Simulation summary

[r²SCAN+rVV10] AgCdAlTe3 [Cm, monoclinic], (010) surface, terminated by AgCdAlTe3 over AgCdAlTe3, from the bulk band edges: surface ionization energy = 5.0 eV